DFT results

## SnPbSe2 [P4/mmm, No. 123]
HSE06 hybrid DFT results
computed band gap with spin-orbit coupling: 0.00 eV

## LiZnPO4·H2O [Pna21], holes
r2SCAN + SOC results
remark: The holes are so heavy that they may hop rather than move in bands, which the calculation assumes
highest power factor over relaxation time (300 K): 7.2 ×10¹⁰ W/(m K² s)
highest power factor over relaxation time (600 K): 6.6 ×10¹⁰ W/(m K² s)
highest power factor over relaxation time (900 K): 6.7 ×10¹⁰ W/(m K² s)

## PbLi3F7 [Cm, No. 8]
r2SCAN meta-GGA results
electrons per atom (filled shells, Pb 6s): 0.8
band centre from the valence band top (filled shells, Pb 6s): -6.21 eV
electrons per atom (filled shells, Pb 6p): 0.7
band centre from the valence band top (filled shells, Pb 6p): -3.09 eV
electrons per atom (filled shells, F 2p): 5.6
band centre from the valence band top (filled shells, F 2p): -1.56 eV

## WC-type ZrSe
r2SCAN+rVV10 results
bulk modulus: 130 GPa

## Ru2MoTi [Cmcm, No. 63]
DFT (PBEsol) results
lowest optical phonon at the zone centre (negative if imaginary): 121.2 cm⁻¹

## In3ZnLa2 [Fmmm, No. 69]
r2SCAN meta-GGA results
states at the Fermi level: 0.62 per eV per atom

## Tl3ZrF7 [R3m]
HSE06 hybrid DFT results
computed band gap: 4.3 eV

## InPt4Pr [F-43m, No. 216]
r2SCAN meta-GGA results
permittivity at 633 nm (ε1): 7.6
permittivity at 633 nm (ε2): 29

## C17H11Cl2N3O [P-1, No. 2]
r2SCAN+rVV10 results
energy above hull: 354 meV/atom
cohesive energy: 5.21 eV/atom
density: 1.53 g/cm³

## Ca9Fe2N8 [C2/m]
r2SCAN meta-GGA results
elastic constant (C46): 2.5 GPa

## Ga4Rh4Ba3 [I-43m, No. 217]
r2SCAN meta-GGA results
field gradient Vzz (Ga): -10.1 ×10²¹ V/m²
field gradient's asymmetry (Ga): 0.00
quadrupole coupling size (Ga): 41.7 MHz
highest NQR line (Ga): 20.8 MHz

## Pa2LiCs2Se6 [C2/m, No. 12]
r2SCAN+rVV10 results
quadrupole coupling size (Li): 0.021 MHz
highest NQR line (Li): 0.011 MHz

## cesium tribromide (CsBr3) [R-3m, No. 166], (11-20) slab, d_slab = 12.8 Å
HISS+SOC results
remark: doubtful: it includes the strain energy of another functional's geometry
surface energy: 0.1 J/m2

## Au3PO4 [P-3m1, No. 164]
r2SCAN+D3(BJ) results
lowest optical phonon at the zone centre (negative if imaginary): -109.3 cm⁻¹

## NaPuO5P [C2/c, No. 15]
r2SCAN+U results
nearest neighbours (P–O): 1.54 Å
nearest neighbours (Pu–O): 2.10 Å
nearest neighbours (Na–O): 2.26 Å

## DyRbS2 [R-3m, No. 166], P_S center, in the growth limit that most favours this defect
r2SCAN+rVV10 with HSE06 band edges results
formation energy with Fermi level in mid gap: 1.36 eV

## C12H11CdN5O6 [P-1, No. 2]
r2SCAN+rVV10 results
energy above hull: 439 meV/atom
cohesive energy: 4.75 eV/atom
density: 2.01 g/cm³

## AlGa5 [P21/m, No. 11]
r2SCAN meta-GGA results
mean Bader charge (Ga): -0.17 e
mean Bader charge (Al): 0.86 e

## Ga2Au2Mg2Ca [R-3m, No. 166]
r2SCAN meta-GGA results
colour CIELAB (L*): 75
colour CIELAB (a*): 13
colour CIELAB (b*): 8
colour CIELAB (C*): 16

## FeMgY [Cmcm, No. 63]
r2SCAN meta-GGA results
electrons per atom (filled shells, Y 4d): 2.4
band centre from the Fermi level (filled shells, Y 4d): -1.70 eV
electrons per atom (filled shells, Fe 3d): 6.8
band centre from the Fermi level (filled shells, Fe 3d): -2.42 eV

## PdRu6Nb5 [Immm, No. 71]
r2SCAN meta-GGA results
colour CIELAB (L*): 82
colour CIELAB (a*): 0.00
colour CIELAB (b*): -1
colour CIELAB (C*): 1

## Cu2Sr3Si3 [Cmcm, No. 63]
r2SCAN meta-GGA results
phonon-limited resistivity at 300 K along the best direction in r2SCAN, with any correction for spin-orbit coupling: 35.43 μΩ cm
product of density and phonon-limited resistivity at 300 K: 321.2 μΩ cm g/cm³

## Ga2Ni3Y [P6/mmm, No. 191]
r2SCAN meta-GGA results
unscreened plasma energy of free electrons: 4.02 eV
least unscreened plasma energy over polarisations: 2.14 eV
lowest plasmon: 14.91 eV
plasmonic quality −ε1/ε2 at 633 nm: 0.44
sunlight absorbed by an opaque piece: 39 %
daylight through a 10 nm film: 32 %

## Pt5CrV4 [P4/mmm, No. 123]
r2SCAN meta-GGA results
magnetic moment: 0.0 μB/atom

## Mn8Ta3Ti [P3m1, No. 156]
r2SCAN meta-GGA results
bulk modulus: 106 GPa

## film of PtCoO2 (01-12) on CoAsS (120)
r2SCAN+rVV10 results
shortest distance across: 1.99 Å
interface dipole: 0.29 eV

## Sn3Pd2Sr2 [C2/m, No. 12]
r2SCAN meta-GGA results
field gradient Vzz (Sr): -4.79 ×10²¹ V/m²
field gradient's asymmetry (Sr): 0.69
quadrupole coupling size (Sr): 35.3 MHz
highest NQR line (Sr): 5.66 MHz
field gradient Vzz (Pd): -3.06 ×10²¹ V/m²
field gradient's asymmetry (Pd): 0.56

## CuAgF4 [P21/c, No. 14]
r2SCAN+U results
electrons per atom (filled shells, Ag 4d): 9.3
band centre from the valence band top (filled shells, Ag 4d): -2.24 eV
electrons per atom (filled shells, Cu 3d): 9.1
band centre from the valence band top (filled shells, Cu 3d): -2.90 eV
electrons per atom (filled shells, F 2p): 5.7
band centre from the valence band top (filled shells, F 2p): -3.25 eV

## RuY3O6 [R-3, No. 148]
r2SCAN meta-GGA results
nearest neighbours (Ru–O): 2.03 Å
nearest neighbours (Y–O): 2.26 Å

## Y4SiS3 [I4/mmm, No. 139]
r2SCAN meta-GGA results
shear modulus: 59.3 GPa
Young's modulus: 145 GPa
Poisson ratio: 0.23
density: 4.49 g/cm³
hydrostatic bulk modulus: 88.6 GPa
universal anisotropy index: 0.75

## GaAg2Sr8 [Cm, No. 8]
r2SCAN meta-GGA results
resistivity times mean free path along worst axis: 76.1 ×10⁻¹⁶ Ω m²
spin polarisation of current: 20 %

## Zn2Au5Sr2 [P4/mmm, No. 123]
r2SCAN meta-GGA results
mean Bader charge (Sr): 1.45 e
mean Bader charge (Au): -0.67 e
mean Bader charge (Zn): 0.24 e